Computed values

compound & space group & method & conventional cell volume [Å³] & number of atoms in the cell \\
\hline
Cs4Au2PBi & Amm2 & DFT-LDA & 565.7 & 16 \\